| Formula | Symmetry | Method | Remark | Result |
|---|---|---|---|---|
| IrLu$_{3}$O$_{7}$ | #11 | DFT (r2SCAN) | - | C$_{11}$ 319 GPa; C$_{12}$ 116 GPa; C$_{13}$ 105 GPa; C$_{22}$ 320 GPa; C$_{23}$ 102 GPa; C$_{33}$ 258 GPa |
| Ba2CaLaTe4 | P2/m | r²SCAN+rVV10 | - | C$_{44}$ 35.5 GPa; C$_{55}$ 34.6 GPa; C$_{66}$ 23.8 GPa; C$_{15}$ -14.5 GPa; C$_{25}$ 14.9 GPa; C$_{35}$ 0.0 GPa |
| GaCd$_{2}$CuTe$_{4}$ | #121 | r²SCAN+rVV10 | - | C$_{11}$ 63.3 GPa; C$_{12}$ 40.5 GPa; C$_{13}$ 41.5 GPa; C$_{33}$ 67.8 GPa; C$_{44}$ 24.8 GPa; C$_{66}$ 26.7 GPa |
| SrNbF7 | P21/m | DFT (r2SCAN) | - | C$_{44}$ 32.4 GPa; C$_{55}$ 38.3 GPa; C$_{66}$ 27.8 GPa; C$_{15}$ -4.9 GPa; C$_{25}$ -0.9 GPa; C$_{35}$ 14.1 GPa |
| TiCuLa$_{2}$O$_{6}$ | #14 | DFT (r2SCAN) | elastically unstable | C$_{44}$ 90.3 GPa; C$_{55}$ 85.1 GPa; C$_{66}$ -59.2 GPa; C$_{15}$ -11.2 GPa; C$_{25}$ 9.3 GPa; C$_{35}$ -9.1 GPa |
| ordered Y$_{4}$Sn$_{0.5}$Ge$_{2.5}$ | #82 | DFT (r2SCAN) | - | C$_{16}$ -3.3 GPa |
| C$_{20}$H$_{14}$F$_{4}$O$_{4}$ | #2 | r²SCAN+rVV10 | - | C$_{11}$ 13.1 GPa; C$_{12}$ 9.2 GPa; C$_{13}$ 11.1 GPa; C$_{22}$ 66.6 GPa; C$_{23}$ 19.9 GPa; C$_{33}$ 16.2 GPa |
| VMoMn4 | C2 | DFT (r2SCAN) | - | C$_{44}$ 80.5 GPa; C$_{55}$ 88.6 GPa; C$_{66}$ 87.8 GPa; C$_{15}$ -13.2 GPa; C$_{25}$ 9.9 GPa; C$_{35}$ 4.9 GPa |
| PtNiTe$_{3}$ | #166 | r²SCAN+rVV10 | - | C$_{11}$ 146 GPa; C$_{12}$ 69.2 GPa; C$_{13}$ 29.1 GPa; C$_{33}$ 50.6 GPa; C$_{44}$ 29.1 GPa; C$_{14}$ 19.6 GPa |
| GaCa$_{2}$SbO$_{6}$ | #14 | DFT (r2SCAN) | - | C$_{11}$ 285 GPa; C$_{12}$ 114 GPa; C$_{13}$ 121 GPa; C$_{22}$ 293 GPa; C$_{23}$ 120 GPa; C$_{33}$ 282 GPa |
| TiMnCu4Ga2 | P4/mmm | DFT (r2SCAN) | - | C$_{11}$ 245 GPa; C$_{12}$ 44.8 GPa; C$_{13}$ 127 GPa; C$_{33}$ 162 GPa; C$_{44}$ 92.5 GPa; C$_{66}$ 9.7 GPa |
| W$_{6}$VTa$_{5}$ | #71 | DFT (r2SCAN) | - | C$_{44}$ 62.9 GPa; C$_{55}$ 87.7 GPa; C$_{66}$ 59.2 GPa |
| Al$_{11}$RhCa | #12 | DFT (r2SCAN) | - | C$_{11}$ 167 GPa; C$_{12}$ 56.4 GPa; C$_{13}$ 61.5 GPa; C$_{22}$ 171 GPa; C$_{23}$ 68.9 GPa; C$_{33}$ 117 GPa |
| ZnHf$_{3}$C$_{2}$ | #194 | DFT (r2SCAN) | - | C$_{11}$ 351 GPa; C$_{12}$ 88.2 GPa; C$_{13}$ 68.0 GPa; C$_{33}$ 256 GPa; C$_{44}$ 78.4 GPa |
| ordered Ba$_{0.5}$Sr$_{2.5}$Ga$_{2}$ | #12 | DFT (r2SCAN) | - | C$_{46}$ -2.5 GPa |
| Ta2O5 | C2/m | DFT (r2SCAN) | - | C$_{46}$ 7.0 GPa |
| Nb2MnSi3 | P63/mmc | DFT (r2SCAN) | - | C$_{11}$ 360 GPa; C$_{12}$ 142 GPa; C$_{13}$ 119 GPa; C$_{33}$ 422 GPa; C$_{44}$ 148 GPa |
| ZrAg5 | C2/m | DFT (r2SCAN) | - | C$_{44}$ 45.0 GPa; C$_{55}$ 30.9 GPa; C$_{66}$ 22.9 GPa; C$_{15}$ -8.7 GPa; C$_{25}$ -8.0 GPa; C$_{35}$ 16.9 GPa |
| Ba2As6O11 | P1 | DFT (r2SCAN) | - | C$_{44}$ 11.1 GPa; C$_{55}$ 19.4 GPa; C$_{66}$ 26.0 GPa; C$_{14}$ -1.1 GPa; C$_{15}$ -4.7 GPa; C$_{16}$ -0.2 GPa |
| Mg$_{2}$SrBaF$_{8}$ | #82 | DFT (r2SCAN) | - | C$_{16}$ 16.9 GPa |
| RhKF$_{6}$ | #148 | DFT (r2SCAN) | - | C$_{15}$ -0.3 GPa |
| V$_{2}$ZrBaO$_{8}$ | #12 | DFT (r2SCAN) | - | C$_{44}$ 37.1 GPa; C$_{55}$ 21.8 GPa; C$_{66}$ 25.6 GPa; C$_{15}$ -15.8 GPa; C$_{25}$ -11.4 GPa; C$_{35}$ -4.6 GPa |
| MgBa$_{2}$P$_{2}$ | #36 | r²SCAN+rVV10 | - | C$_{11}$ 85.2 GPa; C$_{12}$ 23.1 GPa; C$_{13}$ 26.7 GPa; C$_{22}$ 64.6 GPa; C$_{23}$ 32.4 GPa; C$_{33}$ 64.5 GPa |
| Ag$_{3}$Zr$_{4}$ | #139 | DFT (r2SCAN) | - | C$_{11}$ 160 GPa; C$_{12}$ 77.2 GPa; C$_{13}$ 101 GPa; C$_{33}$ 126 GPa; C$_{44}$ 71.3 GPa; C$_{66}$ 51.9 GPa |